First-principles data

InAl2Fe3Co6 (#71); DFT (PBEsol); Poisson's ratio (Voigt–Reuss–Hill average): 0.297; polycrystalline longitudinal elastic wave velocity vl: 6.327 km s⁻¹; transverse acoustic velocity vT in polycrystalline form: 3.397 km s⁻¹; Debye temperature ΘD from the average sound velocity: 497.8 K
AuPt6Sb (#225); SG4; Poisson's ratio (Voigt–Reuss–Hill average): 0.409; polycrystalline longitudinal elastic wave velocity vl: 3.979 km s⁻¹; transverse acoustic velocity vT in polycrystalline form: 1.562 km s⁻¹; Debye temperature ΘD from the average sound velocity: 210.0 K